Calculated properties

ScK3Br6 in #12 by rev-vdW-DF2 → conventional cell volume (20 atoms) 698.3 Å³
Cs2SiF6 in Fm-3m by r²SCAN → conventional cell volume 701.3 Å³, number of atoms in the cell 36
B1 ZnS by r2SCAN+D3(BJ) → conventional cell volume (Z = 4) 127.1 Å³
zinc-blende BeSe in #216 by AM05 → conventional cell volume 136.1 Å³, number of formula units Z 4, volume per atom 17.01 Å³